Calculated properties

When IrPtScSn (I-4m2, tetragonal) is calculated with OFR2, the formation energy from the elements is -0.80 eV atom⁻¹.

We ran r2SCAN+U on Ba2MnO6Ru (C2/m, monoclinic) and found that its formation energy from the elements is -2.34 eV atom⁻¹.

We ran BEEF-vdW on CeCuOP (R-3m, rhombohedral) (remark: doubtful: it includes the strain energy of another functional's geometry) and found that its formation energy from the elements is -1.79 eV atom⁻¹.

When SnIn2Te4 (R-3m) is calculated with DFT (LDA) (remark: doubtful: it includes the strain energy of another functional's geometry), the formation energy from the elements is -0.24 eV atom⁻¹.